First-principles data

1. Mn9Li4O20 in P-1: r2SCAN+U, for its lowest face surface energy 0.31 J/m², surface ionisation energy of the face 6.44 eV